derived from the RPA on formation and cohesion (on r2SCAN's orbitals) predicts that roquesite (CuInS2) has a formation energy per sulfur atom in the random phase approximation of -1.26 eV.